With r²SCAN, we obtain for ordered Mg2RuGe0.5Si0.5 (space group P-6m2, no. 187) a bulk modulus B0 of 98 GPa.

With PBEsol, we obtain for Cr2GaC MAX phase a V/N of 10.8 Å³ per atom.

Calculations on Sn2MnTe4 (space group C2/m, no. 12) with r²SCAN yield a V/N of 30.9 Å³ per atom.

With r2SCAN with HSE06 band edges, we obtain for F vacancy in AlF3 (space group P4/nmm) (site 8j at 0.12 0.12 0.09, in the growth that favours it most) a defect formation energy with EF halfway between the VBM and CBM of -0.37 eV.

Calculations on MgBe4Te4S (space group P3m1, no. 156) (carriers: holes) with PBEsol, with the gap widened to HSE06's yield an electronic part of the relative permittivity after widening the bandgap to that of HSE06 of 6.2 and a static relative permittivity εr with the bandgap opened to match HSE06 of 8.0.

Calculations on monolayer MoSSe (S side down) on Au(111) with r2SCAN+rVV10 yield an ideal work of separation (unrelaxed) of 0.634 J/m2, an interlayer distance of 2.85 Å, a contact work function of 5.35 eV and a vacuum level (VL) shift due to the added sheet of -1.20 eV.

With r2SCAN+rVV10 with HSE06 band edges, we obtain for CaO2(001) contacted by PdCoO2(01-12) (remark: this method failed a lab check: a barrier's change between two metals on one substrate) an electron injection barrier of 2.88 eV and a hole injection barrier of 2.23 eV.

With r2SCAN with HSE06 band edges, we obtain for Ba on Cs's site in CsSbF4 (space group Pbam) (site 4h at 0.14 0.76 0.5) a transition level (+1/-1) above Ev of 4.37 eV and a transition level (+1/-1) below Ec of 1.47 eV.

With HSE06, we obtain for RbKF3 (space group Imma, no. 74) a magnitude of the largest F magnetic moment within atomic spheres of 0.48 μB.

With r²SCAN, we obtain for La2Pd4In5 (space group Fmmm, no. 69) a reflectance (λ = 450 nm) of 44 %, a reflectance (λ = 550 nm) of 48 %, a reflectance (λ = 633 nm) of 56 % and a reflectance (λ = 650 nm) of 57 %.

Calculations on Ag2SnPbBr6 (space group Cm, no. 8) with PBEsol (remark: without LO-TO splitting) yield a highest optical phonon frequency at Γ of 159 cm^-1.

With r2SCAN+rVV10, we obtain for amorphous B55Si28H17 at 1.849 g/cm³ (remark: a learned potential made the glass) a cv (harmonic, 500 K) of 1.33 J g⁻¹ K⁻¹ and a cv (harmonic, 600 K) of 1.43 J g⁻¹ K⁻¹.